Simulation summary

r2SCAN+D3(BJ) gives Ag₈CuSn₃ (P3m1, no. 156) a unit cell volume (Z = 1) of 226.7 Å³.
r2SCAN gives Ta12TlGe3C6Se6 (P-62m) a unit cell volume (Z = 1) of 493.1 Å³.
r2SCAN predicts that As₃Ga₄P (Amm2, no. 38) has a unit cell volume of 353.3 Å³ and a number of formula units Z of 2.
PBEsol gives ordered Hf₀.₂Ti₀.₈N (Immm, no. 71) a unit cell volume of 195.4 Å³ and a number of atoms in the cell of 20.
PBE predicts that AgMg₃ (Immm, no. 71) has a volume of the unit cell of 163.2 Å³ and a number of atoms in the cell of 8.
r2SCAN gives LiScS2 (Pm) a unit cell volume of 361.6 Å³ and a number of formula units Z of 5.
r2SCANh predicts that Ag4ScGa3(SO4)8 (C2/m) has a conventional cell volume of 1211 Å³, a number of atoms in the cell of 96 and a volume per atom of 12.61 Å³.
SevenNet-0 (machine-learned potential) gives AgIn₃ (P3̄m1, no. 164) (remark: doubtful: it relaxed to a cell whose proportions differ from the given one's by over 8%) a unit-cell volume (4 atoms) of 99.16 Å³.
BEEF-vdW predicts that NpSi₃ (P4/mmm, no. 123) has a cell volume of 65.17 Å³, a number of atoms in the cell of 4 and a volume per atom of 16.29 Å³.
PET-MAD-S 1.6 (machine-learned potential) gives GeSi8C3 (Cm) a unit cell volume of 382.7 Å³, a number of formula units Z of 2 and a volume per atom of 15.95 Å³.
PET-MAD-S 1.6 (machine-learned potential) gives CNTaZr (R3m, no. 160) a unit-cell volume (hexagonal axes, Z = 3) of 141.4 Å³.
r2SCAN gives CuPt₂Zn (Cmmm, no. 65) a cell volume (Z = 2) of 110.2 Å³ and a volume per atom of 13.77 Å³.
CHGNet 0.3.0 (machine-learned potential) predicts that GeO₄Si (Cmmm, no. 65) has a volume of the unit cell of 106.3 Å³, a number of formula units Z of 2 and a volume per atom of 8.855 Å³.
PBEsol predicts that C₅GeSi₄ (R3m, no. 160) has a unit cell volume (hexagonal axes) of 319.3 Å³ and a number of formula units Z of 3.
r2SCAN gives rock-salt titanium carbide a unit cell volume (Z = 4) of 81.05 Å³.
PBEsol predicts that BiCu₂NdO₂Se₂ (P4mm, no. 99) has a unit-cell volume of 133.6 Å³ and a number of formula units Z of 1.
r2SCAN predicts that Br₂O₃Si₂ (I2₁3, no. 199) has a unit cell volume (Z = 4) of 635.3 Å³.
PBEsol predicts that RbAuH2 (P63/mmc) has a unit cell volume of 193.9 Å³ and a number of atoms in the cell of 8.
PBEsol gives Ag₄Ge₃Sr (P4/mmm, no. 123) a conventional cell volume of 160.7 Å³ and a number of atoms in the cell of 8.
MACE-MPA-0 (machine-learned potential) gives ZnCdIn4O8 (F-43m) a cell volume V of 776.1 Å³, a number of atoms in the cell of 56 and a volume per atom of 13.86 Å³.
PBEsol gives defect chalcopyrite CdGa2S4 (I-4) a unit cell volume of 310.6 Å³ and a number of atoms in the cell of 14.
PET-OMAD-S (machine-learned potential) gives Ag7Al (I4/mmm) a unit-cell volume of 262.5 Å³ and a number of atoms in the cell of 16.
PBEsol gives Ca4AsSbO (I4mm) a conventional cell volume (14 atoms) of 332.8 Å³.
PBEsol gives ordered PbS₀.₈Se₀.₂ (I4̄m2, no. 119) a conventional cell volume of 715.3 Å³ and a number of atoms in the cell of 20.